[GGA-PBEsol] orthorhombic Y4IrS3 (Cmmm): volume of the conventional unit cell (Z = 2) = 340.8 Å³
[LAK] rhombohedral Hf4ZrC4N (R3m): volume of the conventional unit cell (hexagonal axes) = 379.1 Å³, number of formula units Z = 3
[r2SCAN meta-GGA] monoclinic PbLu2F8 (C2/m): volume of the conventional unit cell (Z = 2) = 284.7 Å³
[PET-OMAD-S (machine-learned potential)] trigonal Ba2SrO3 (P-3m1): volume of the conventional unit cell (6 atoms) = 116.9 Å³, volume per atom = 19.48 Å³
[r2SCAN meta-GGA] double perovskite Nd2NiRuO6: volume of the conventional unit cell = 239.8 Å³, number of formula units Z = 2, volume per atom = 11.99 Å³
[PET-OMat-S (machine-learned potential)] Sr2CdAsSb (Cmc21): volume of the conventional unit cell (Z = 4) = 641.8 Å³
[DFT-LDA] TiAg2Al (P4mm): volume of the conventional unit cell (Z = 1) = 62.88 Å³
[r2SCAN meta-GGA] monoclinic Ge2Ru3O10 (P21/c): volume of the conventional unit cell = 372.3 Å³, number of atoms in the cell = 30
[r2SCAN meta-GGA] monoclinic Zr5Sc3Pb8 (Cm): volume of the conventional unit cell = 793.5 Å³, number of formula units Z = 2, volume per atom = 24.80 Å³
[MACE-MPA-0 (machine-learned potential)] RhCu2 (Immm): volume of the conventional unit cell = 77.29 Å³, number of atoms in the cell = 6
[r2SCAN+rVV10] tetragonal CaNiSi (P4/nmm): volume of the conventional unit cell = 109.0 Å³, number of atoms in the cell = 6
[r2SCAN meta-GGA] tetragonal Mn2ZnGa (P4/mmm): volume of the conventional unit cell (Z = 1) = 56.96 Å³
[HSE06 hybrid DFT] monoclinic CuCdAl2Si3BN8 (Pc): volume of the conventional unit cell = 313.3 Å³, number of formula units Z = 2
[HSE06 hybrid DFT] BiAlO3 (Amm2): volume of the conventional unit cell (10 atoms) = 111.7 Å³, volume per atom = 11.17 Å³
[r2SCAN+D3(BJ)-ATM] trigonal Bi3Te2O (P-3m1): volume of the conventional unit cell = 338.8 Å³, number of atoms in the cell = 12
[r2SCAN meta-GGA] cinnabar-type HgSe (P3221): volume of the conventional unit cell (Z = 3) = 167.3 Å³
[MACE-MPA-0 (machine-learned potential)] rhombohedral Li2NbBiO6 (R-3): volume of the conventional unit cell (hexagonal axes) = 357.0 Å³, number of formula units Z = 3
[GGA-PBEsol] monoclinic CdSnSTe (P2/m): volume of the conventional unit cell (8 atoms) = 201.0 Å³, volume per atom = 25.12 Å³
[PET-OMAD-S (machine-learned potential)] BaCuZn2 (R3m): volume of the conventional unit cell (hexagonal axes) = 271.8 Å³, number of atoms in the cell = 12, volume per atom = 22.65 Å³
[r2SCAN meta-GGA] Mn2BN (P63/mmc): volume of the conventional unit cell = 74.08 Å³, number of atoms in the cell = 8, volume per atom = 9.260 Å³
[vdW-DF-C09] D022 TaAl3 (I4/mmm): volume of the conventional unit cell (Z = 2) = 126.1 Å³, volume per atom = 15.76 Å³
[Stillinger-Weber (force field)] CdTe: volume of the conventional unit cell = 271.8 Å³, number of formula units Z = 4
[revPBE+D3] orthoferrite YbFeO3 (Pnma): volume of the conventional unit cell (Z = 4) = 212.0 Å³
[PET-MAD-S 1.6 (machine-learned potential)] monoclinic Hf3TiGa2Si4 (Cm): volume of the conventional unit cell = 328.6 Å³, number of atoms in the cell = 20, volume per atom = 16.43 Å³